First-principles data

Crystal; Space group; Functional; Result
Nb3Co3Ge2Si; P-6; MACE-MPA-0 (machine-learned potential); "unit-cell volume 126.1 Å³; number of formula units Z 1"
Cu2MoO4; I-4; r2SCAN+U; unit-cell volume (14 atoms) 193.1 Å³
ZnSiO3; Pmma; rev-vdW-DF2; "unit-cell volume 115.3 Å³; number of formula units Z 2"
HgMg4S6Sn3Te2; I4mm; DFT (PBEsol); unit-cell volume (32 atoms) 753.0 Å³
ScBiO2; R-3m; MACE-MPA-0 (machine-learned potential); "unit-cell volume (hexagonal axes) 193.1 Å³; number of formula units Z 3"
LiCuSnO4; C2/m; r2SCAN meta-GGA; "unit-cell volume (28 atoms) 316.1 Å³; volume per atom 11.29 Å³"
IrY2Zn; P4/mmm; SevenNet-l3i5 (machine-learned potential); "unit-cell volume (4 atoms) 86.84 Å³; volume per atom 21.71 Å³"
Hf2Zn3; I4/mmm; r2SCAN meta-GGA; unit-cell volume (Z = 2) 169.2 Å³
Ni3Sb4Th3; P-4m2; r2SCAN meta-GGA; "unit-cell volume 464.8 Å³; number of formula units Z 2"
N3NbTi2; Immm; AM05; unit-cell volume (Z = 2) 116.9 Å³
C38H30Ge2O2Pt; P-1; r2SCAN+rVV10; "unit-cell volume (73 atoms) 762.8 Å³; volume per atom 10.45 Å³"
full-Heusler GaRu2Ti; -; rSCAN; "unit-cell volume 222.2 Å³; number of formula units Z 4"